Simulation summary

According to r2SCAN meta-GGA, Cu<sub>3</sub>GeSSe<sub>3</sub> [Cm] has a bulk modulus K of 75 GPa.
According to r2SCAN+U, YVO3 [P63cm] has a magnetization M of 0.0 Bohr magnetons per atom.